Computed values

r²SCAN predicts that Ca3Ga3SbSi2O14 [P321] has a vibrational entropy (50 K) of 34 J/(mol K), a vibrational entropy (100 K) of 115 J/(mol K), a vibrational entropy (200 K) of 285 J/(mol K), a vibrational entropy (298 K) of 432 J/(mol K), a vibrational entropy (600 K) of 759 J/(mol K) and a vibrational entropy (1000 K) of 1033 J/(mol K).
r²SCAN predicts that HfVPt₆ [P4/mmm, no. 123] has an energy above hull of 16 meV/atom, a cohesive energy of 6.46 eV/atom, a states at Fermi level of 0.47 per eV per atom, an unenhanced Sommerfeld coefficient of 8.88 mJ/(mol K²), a density of 18.75 g/cm³ and a formation energy with spin-orbit coupling of -0.799 eV/atom.
PBEsol+DMFT predicts that Co₆Zn₂CdSi₃ [Cmmm, no. 65] has an electronic heat capacity coefficient γ of 22.54 mJ/(mol K²).
r²SCAN predicts that SrIn₂SnO₆ [R3̄, no. 148] has a vibrational entropy (50 K) of 17 J/(mol K), a vibrational entropy (100 K) of 57 J/(mol K), a vibrational entropy (200 K) of 140 J/(mol K), a vibrational entropy (298 K) of 212 J/(mol K), a vibrational entropy (600 K) of 366 J/(mol K) and a vibrational entropy (1000 K) of 489 J/(mol K).
r²SCAN gives Y₂MnGa₁₀ [I4/mmm, no. 139] an energy above hull of 71 meV/atom, a cohesive energy of 3.41 eV/atom, a states at Fermi level of 0.26 per eV per atom, an unenhanced Sommerfeld coefficient of 7.9 mJ/(mol K²) and a density of 6.38 g/cm³.
r²SCAN gives CrNiPt₂ [I4/mmm, no. 139] an energy above hull of 15 meV/atom, a cohesive energy of 5.18 eV/atom, a states at Fermi level of 0.94 per eV per atom, an unenhanced Sommerfeld coefficient of 8.80 mJ/(mol K²), a density of 15.19 g/cm³ and a formation energy with spin-orbit coupling of -0.291 eV/atom.
r²SCAN predicts that Nb₂VMo₅ [I4/mmm, no. 139] has an energy above hull of 35 meV/atom, a cohesive energy of 5.80 eV/atom, a states at Fermi level of 0.51 per eV per atom, an unenhanced Sommerfeld coefficient of 9.52 mJ/(mol K²) and a density of 9.40 g/cm³.
PBEsol+DMFT predicts that paramontroseite VO2 [Pnma] has an electronic heat capacity coefficient γ of 27.462 mJ/(mol K²).
r2SCAN+rVV10 predicts that RbAgPuSe₂S [P2₁/m, no. 11] has an energy above hull of 17 meV/atom, a cohesive energy of 4.02 eV/atom, a states at Fermi level of 0.24 per eV per atom, an unenhanced Sommerfeld coefficient of 3.36 mJ/(mol K²), a density of 6.19 g/cm³ and a formation energy with spin-orbit coupling of -1.337 eV/atom.
PBEsol+DMFT gives CaNiAlSi₂ [I4̄m2, no. 119] an electronic heat capacity coefficient γ of 3.230 mJ/(mol K²).
r²SCAN gives Ti3TaC4 [Pm-3m] a vibrational entropy (50 K) of 3.2 J/(mol K), a vibrational entropy (100 K) of 20.0 J/(mol K), a vibrational entropy (200 K) of 68.0 J/(mol K), a vibrational entropy (298 K) of 116.0 J/(mol K), a vibrational entropy (600 K) of 229.6 J/(mol K) and a vibrational entropy (1000 K) of 324.8 J/(mol K).
GGA-PBEsol predicts that cubic mercuric fluoride (HgF2) has a lowest optical phonon at the zone centre (negative if imaginary) of 186.8 cm⁻¹ and an entropy at 298.15 K of 103.47 J/(mol K).